[DFT-r2SCAN] rhombohedral Ag3 S3 Sr1 (#148): width of hyperbolic range = 0.38 eV, mean interband ε2 from 800 to 2500 nm = 4.5
[DFT-r2SCAN] tetragonal Ir1 Rh3 Sn4 Sr2 (#115): width of hyperbolic range = 0.00 eV, mean interband ε2 from 800 to 2500 nm = 41
[DFT-r2SCAN] trigonal Co1 Rh2 (#164): width of hyperbolic range = 0.00 eV, mean interband ε2 from 800 to 2500 nm = 94
[DFT-r2SCAN] hexagonal P2 Pd1 Zr6 (#189): width of hyperbolic range = 0.00 eV, mean interband ε2 from 800 to 2500 nm = 39
[DFT-r2SCAN] BaCu2Si2 (Cmcm): width of hyperbolic range = 0.00 eV, mean interband ε2 from 800 to 2500 nm = 16
[DFT-r2SCAN] orthorhombic As1 La2 Rh8 (#38): width of hyperbolic range = 0.00 eV, mean interband ε2 from 800 to 2500 nm = 58
[DFT-r2SCAN] ZrAg3 (Pmmn): width of hyperbolic range = 0.00 eV, mean interband ε2 from 800 to 2500 nm = 30
[DFT-r2SCAN] monoclinic Ga2 Ni4 Zn3 (#12): width of hyperbolic range = 0.00 eV, mean interband ε2 from 800 to 2500 nm = 25
[DFT-r2SCAN] orthorhombic Cu1 Ge2 Rh1 (#26): width of hyperbolic range = 0.00 eV, mean interband ε2 from 800 to 2500 nm = 41
[r²SCAN+rVV10] rhombohedral Cu1 Te2 Zn1 (#160): width of hyperbolic range = 0.00 eV, mean interband ε2 from 800 to 2500 nm = 12
[DFT-r2SCAN] hexagonal As2 Hf1 Zr1 (#186): width of hyperbolic range = 0.00 eV, mean interband ε2 from 800 to 2500 nm = 36
[DFT-r2SCAN] SrCu5In2 (Immm): width of hyperbolic range = 0.00 eV, mean interband ε2 from 800 to 2500 nm = 46